Compound  Symmetry  Case  Functional  Remark  Result
Y(SeO₄)F  C2/m  electrons as charge carriers  HSE06 with spin–orbit coupling  -  thermoelectric power at 600 K and a carrier density of 1e+18 cm⁻³ -608 uV/K; thermoelectric power at 600 K and a carrier density of 1e+19 cm⁻³ -412 uV/K; thermoelectric power at 600 K and a carrier density of 1e+20 cm⁻³ -231 uV/K; thermoelectric power at 600 K and a carrier density of 1e+21 cm⁻³ -106 uV/K
Hf₂₀.₁Zr₉.₅Si₅.₆O₅₃.₁N₁₁.₇ glass  -  -  r2SCAN  a learned potential made the glass  ε(0) 19.405
ErNiGa₄  Cmcm  -  r2SCAN  -  median phonon energy weighted by contribution to the resistivity at 77 K 11 meV
cubic beryllium telluride (110) with a tetragonal Si₃Ge (112) [diamond structure (110)] overlayer  -  -  r2SCAN+rVV10 with HSE06 band edges  not checked against measurements  valence band offset of Si₃Ge with respect to BeTe 0.57 eV; conduction band offset of Si₃Ge with respect to BeTe -0.99 eV
stannite Cu₂ZnSnSe₄  -  (111)-oriented surface  r2SCAN  -  surface energy 0.46 J/m²
H8Zn3P2O12  P21/c  -  HSE06  -  lowest Γ-point phonon frequency excluding acoustic modes (imaginary reported as negative) 60.99 cm^-1
Hf₂ZrCo₃  P4/mmm  -  PBEsol  -  C13 140.4 GPa; C44 48.91 GPa; Poisson's ratio (Voigt–Reuss–Hill average) 0.370; polycrystalline longitudinal sound velocity 4.323 km/s; transverse acoustic velocity v_T in polycrystalline form 1.966 km/s; Debye temperature derived from elastic moduli 266.2 K
BiIn₂AlS₆  C2/c  -  r2SCAN+rVV10  -  ΔH_f -0.73 eV/atom
Ag2ZnGeSe4  I-4  Sr on Ag's site, site 2c at 0 0.5 0.25  HSE06  -  (+1/0) donor level above the valence band 1.25 eV; (+1/0) donor level below the conduction band 0.01 eV
Sr₂Sn  Pnma  -  r2SCAN  -  root-mean-square displacement of strontium atoms along a at 298 K 0.138 Å; r.m.s. amplitude of vibration of strontium parallel to the b axis at 298 K 0.133 Å; square root of the c-axis mean-square displacement (MSD) of Sr at 298 K 0.126 Å; root-mean-square displacement of tin atoms along a at 298 K 0.132 Å; r.m.s. amplitude of vibration of tin parallel to the b axis at 298 K 0.116 Å; square root of the c-axis mean-square displacement (MSD) of Sn at 298 K 0.115 Å
FrSrSb  P4/nmm  -  r2SCAN+rVV10  -  EFG tensor eigenvalue V_zz for Fr -1.60 ×10²¹ V/m²; (V_xx − V_yy)/V_zz at the Fr site 0.00; EFG tensor eigenvalue V_zz for Sr 3.41 ×10²¹ V/m²; (V_xx − V_yy)/V_zz at the Sr site 0.00; magnitude of the Sr quadrupole coupling constant 25.1 MHz; highest zero-field quadrupole resonance frequency of the Sr nuclei 4.19 MHz
NaLi₂PO₄  Pmn2₁  -  r2SCAN  -  net spin moment 0.00 μB per atom